- Cs2MgTe2 (space group Ibam): r2SCAN+rVV10 calculated energy band gap 2.8 eV
- N2Ti3Zr (space group Amm2), (0 1 0) face, 6.9 Å film: hybrid DFT (HSE06) calculated energy band gap 0.0 eV
- Tl2ZnF4 (space group I4/mmm), +2% biaxial strain in the (001) plane, other dimensions held: HSEsol calculated energy band gap 4.9 eV
- Ba5Sr4Ca4 (space group Cm): DFT (r2SCAN) calculated energy band gap 0.0 eV
- CuAu5As2 (space group I4/mmm): hybrid DFT (HSE06) calculated energy band gap 1.4 eV
- Sc2SeSi (space group R-3m): hybrid DFT (HSE06) calculated energy band gap 0.0 eV
- Ba2Nb2O7 (space group C2/m), -3% uniaxial strain along [010]: evGW0@r2SCAN calculated energy band gap 5.9 eV
- F6HfSn (space group P2/c): hybrid DFT (HSE06) calculated energy band gap 5.2 eV
- nickel bismuthide (NiBi) (space group Cmcm): DFT (r2SCAN) calculated energy band gap 0.0 eV; vs experiment: NiBi (B8_1, P63/mmc): band gap 0 eV (a metal, no gap)
- CSe2 (space group P42/mnm), at 2 GPa, started as P41212: r2SCAN+D3(BJ) calculated energy band gap 1.5 eV
- Nb3VO8 (space group Cm): hybrid DFT (HSE06) calculated energy band gap 0.0 eV
- CoGeLaSi (space group P21/m): hybrid DFT (HSE06) calculated energy band gap 0.0 eV
- Bi2ZnTiO6 (space group R3): hybrid DFT (HSE06) calculated energy band gap 4.2 eV
- C2H9N4O4As (space group Cc): DFT (LDA) calculated energy band gap 4.8 eV
- Ag5Sn (space group R32), +2.4% biaxial strain in the (10-10) plane: HSE12s calculated energy band gap 0.0 eV
- Ba2ZnGa3Al4 (space group P-4m2): DFT (r2SCAN) calculated energy band gap 0.0 eV